Task: estimate the r²SCAN+D3(BJ) result for Ga5PAs4 [I-4m2].
Answer: unit-cell volume (20 atoms) 438.1 Å³

Q: What does r2SCAN give for potassium fluoroborate [#160]?
A: The unit cell volume (hexagonal axes, 18 atoms) is 251.3 Å³.

Task: estimate the vdW-DF-C09 result for Ni8In3Bi [#187].
Answer: unit cell volume (12 atoms) 168.5 Å³ and volume per atom 14.04 Å³

Q: What does PBEsol give for Li2TaNbO6 [#148]?
A: The cell volume V (hexagonal axes) is 316.8 Å³ and the number of formula units Z is 3.

Q: What does r²SCAN+rVV10 give for NdAl3Br12 [#152]?
A: The conventional cell volume is 1676 Å³ and the number of formula units Z is 3.

Q: What does r2SCAN give for Ba2Pd3Ga [Pmm2]?
A: The unit cell volume is 158.4 Å³ and the number of formula units Z is 1.

Task: estimate the r2SCAN result for RhAuZn [#129].
Answer: conventional cell volume (6 atoms) 89.82 Å³ and volume per atom 14.97 Å³

Task: estimate the r2SCAN result for Sr2PtH6 [#139].
Answer: volume of the conventional unit cell (18 atoms) 248.4 Å³ and volume per atom 13.80 Å³

Task: estimate the r2SCAN result for Ca2AcRuO6 [#7].
Answer: unit cell volume 271.6 Å³ and number of atoms in the cell 20

Q: What does PBEsol give for zinc-blende ZnS [#216]?
A: The unit cell volume (8 atoms) is 156.6 Å³.

Task: estimate the WC result for GaAlPSb [#115].
Answer: cell volume V 195.3 Å³, number of formula units Z 2 and volume per atom 24.41 Å³

Q: What does SCAN give for xenotime ytterbium phosphate?
A: The volume of the conventional unit cell is 274.8 Å³ and the number of formula units Z is 4.

Q: What does r2SCAN give for LaCoGa [#62]?
A: The cell volume V is 240.8 Å³ and the number of formula units Z is 4.

Q: What does r2SCAN give for SmNiSb [#216]?
A: The cell volume (12 atoms) is 264.0 Å³ and the volume per atom is 22.00 Å³.

Task: estimate the WC result for silica [#182].
Answer: unit-cell volume 185.8 Å³ and number of atoms in the cell 12

Q: What does r2SCAN give for CaCu3Mn2Ru2O12 [#201]?
A: The cell volume is 392.0 Å³ and the number of formula units Z is 2.

Q: What does r2SCAN give for HfSi4C3Ge2 [#8]?
A: The volume of the unit cell is 294.0 Å³, the number of atoms in the cell is 20 and the volume per atom is 14.70 Å³.

Task: estimate the PBEsol result for Ti2AgCu [#99].
Answer: volume of the unit cell 60.52 Å³ and number of atoms in the cell 4

Q: What does rev-vdW-DF2 give for PtSnS4 [C2/m]?
A: The volume of the conventional unit cell (12 atoms) is 250.9 Å³.

Task: estimate the PBE result for MgCO3 [Pnma].
Answer: unit-cell volume 199.6 Å³, number of formula units Z 4 and volume per atom 9.982 Å³

Q: What does r2SCAN give for CsNO2 [P3121]?
A: The unit cell volume is 239.8 Å³ and the number of formula units Z is 3.

Task: estimate the OFR2 result for Mo3PtB4 [#47].
Answer: unit-cell volume (8 atoms) 82.79 Å³

Task: estimate the r2SCAN result for 2H-silicon.
Answer: cell volume V 80.46 Å³ and number of atoms in the cell 4

Q: What does WC give for cubic cadmium sulphide [#216]?
A: The cell volume is 199.0 Å³ and the number of atoms in the cell is 8.

Q: What does HSE06 give for Li2TeBr4I2 [#87]?
A: The volume of the unit cell is 668.6 Å³, the number of formula units Z is 2 and the volume per atom is 37.15 Å³.

Q: What does r2SCAN give for La2YMg [#139]?
A: The cell volume (16 atoms) is 540.2 Å³.

Task: estimate the r2SCAN result for BaCaGa4O8 [#44].
Answer: volume of the unit cell 390.3 Å³ and number of atoms in the cell 28

Task: estimate the r2SCAN result for MgGa2GeO6 [#15].
Answer: unit-cell volume (Z = 4) 470.7 Å³

Task: estimate the r²SCAN+rVV10 result for Tl3Bi3VS8 [#166].
Answer: volume of the unit cell (hexagonal axes, 45 atoms) 1194 Å³ and volume per atom 26.53 Å³

Q: What does r2SCAN give for CaTiIrGa [#216]?
A: The cell volume is 265.1 Å³ and the number of formula units Z is 4.

Q: What does PBE+D3 give for double perovskite tricalcium tungstate?
A: The unit-cell volume (Z = 2) is 257.0 Å³ and the volume per atom is 12.85 Å³.

Task: estimate the PBEsol result for MoRh9 [P-6m2].
Answer: unit cell volume (Z = 1) 137.0 Å³